{"compound": "Ce1 Cu2 Li1 P2", "space_group": "P-3m1, no. 164", "method": "r2SCAN", "asymmetry parameter η of the P EFG tensor": 0.00}